Formula; Space group; Case; Theory; Remark; Result
ZrO2; -; Sb migration by the interstitial mechanism, monoclinic, charge -1; r2SCAN meta-GGA; this method missed its lab check; E_m in the (1 0 0) plane 1.68 eV
GeO2; P3121; Co migration by the interstitial mechanism, α-quartz, charge +2, unpaired electrons: 3; r2SCAN meta-GGA; -; "[0 0 1] migration barrier 0.24 eV; activation barrier for 3D migration (upper bound) 1.59 eV"
shandite-type Sn2Rh3S2; -; S diffusion via vacancies, path: the easiest; r2SCAN on a learned potential's paths; -; migration energy barrier 1.87 eV
Al2O3; -; O diffusion via vacancies, θ-phase, +2 charge state; CCSD(T) embedded in RPA+; not checked against measurements; migration energy for a next-nearest-neighbour jump of 2.57 Å 2.05 eV
C; Fd-3m; Ni migration by the interstitial mechanism, diamond-cubic, charge 0; HSE06 hybrid DFT; -; 3D migration barrier 0.49 eV
AlAs; -; Ge_i migration, neutral; RPA+ on HSE06's orbitals; -; 3D migration barrier 0.66 eV
YOF; R-3m; Mn_i migration, rhombohedral, +2 charge state, unpaired electrons: 5; HSE06 hybrid DFT; In r2SCAN the search met a form with two or more host atoms on other elements' sites, 2.6 eV under the path's top; E_m in the (0 0 1) plane 3.22 eV
GaP; -; S–vacancy pair moving on the P sublattice, -2 charge state; RPA+ on r2SCAN's orbitals; "r2SCAN's own value at that k-point differs by 0.33 eV from that with the cell's usual sampling, so the defect's levels disperse or its state differs; this method missed its lab check"; 3D migration barrier 2.95 eV
Sc2O3; -; B_i migration, bixbyite, +3 charge state; RPA+ on HSE06's orbitals; this method missed its lab check; 3D migration barrier 2.28 eV
InGaAs2; -; H migration by the interstitial mechanism, ordered zinc-blende, charge +1; HSE06 hybrid DFT; -; [0 1 0] migration barrier 0.71 eV
Si; -; Pt migration by the interstitial mechanism, diamond-cubic, charge 0; RPA+ on HSE06's orbitals; -; 3D migration barrier 0.28 eV
Ga2O3; C2/m; Sn_i migration, β-phase, +2 charge state; r2SCAN meta-GGA; -; "[0 1 0] migration barrier 1.14 eV; diffusion barrier in the (0 0 1) plane (upper limit) 2.13 eV; activation barrier for 3D migration (upper bound) 2.15 eV"
InP; -; Ca_i migration, +2 charge state; r2SCAN meta-GGA; -; 3D migration barrier 1.35 eV
SiO2; P3_221; Ag_i migration, α-quartz, +1 charge state; r2SCAN meta-GGA; -; "[0 0 1] migration barrier 0.07 eV; activation barrier for 3D migration (upper bound) 0.89 eV"
GaN; -; In_i migration, +1 charge state; r2SCAN meta-GGA; In r2SCAN a form with the displaced host atom further from the guest, or the host further rearranged, lies up to 0.2 eV below the lowest compact form; "E_m in the (0 0 1) plane 1.53 eV; activation barrier for 3D migration (upper bound) 2.40 eV"
Ge; Fd-3m; V migration by the interstitial mechanism, diamond-cubic, charge +1, unpaired electrons: 4; r2SCAN meta-GGA; -; 3D migration barrier 0.66 eV
RbThSe2F; P21/m; F migration by the vacancy mechanism, charge: -1, path: the easiest; r2SCAN+rVV10 on a learned potential's paths; -; migration energy barrier 0.89 eV
SiC; -; Zn_i migration, 3C, +2 charge state; RPA+ on r2SCAN's orbitals; this method missed its lab check; 3D migration barrier 1.91 eV
ScAgBaTe2Se; Cmcm; Ag diffusion via vacancies, ion charge: 1, path: the easiest; r2SCAN+rVV10 on a learned potential's paths; -; migration energy barrier 0.93 eV
BAs; F-43m; Ni_i migration, zinc-blende, neutral; r2SCAN meta-GGA; -; 3D migration barrier 1.08 eV
Y2O3; Ia-3; N–vacancy pair moving on the O sublattice, bixbyite, -1 charge state; HSE06 hybrid DFT; At the highest saddle the closed shell isn't the lowest electronic state; "3D migration barrier 2.64 eV; maximum E_saddle among steps that move the dopant 2.64 eV"
BeO; -; Fe_i migration, wurtzite, neutral, unpaired electrons: 2; r2SCAN meta-GGA; this method missed its lab check; E_m in the (0 0 1) plane 0.56 eV
WS2; P6_3/mmc; In_i migration, bulk 2H, +1 charge state; r2SCAN meta-GGA; r2SCAN's barrier changed by -0.28 eV from the smaller supercell to the larger, so it may not be converged in the cell's size; E_m in the (0 0 1) plane 1.48 eV
ZnTe; -; Na migration by the interstitial mechanism, zinc-blende, charge +1; RPA+ on r2SCAN's orbitals; this method missed its lab check; 3D migration barrier 0.90 eV
TaC; Fm-3m; Au–vacancy pair moving on the Ta sublattice, rock-salt; r2SCAN meta-GGA; -; 3D migration barrier 4.24 eV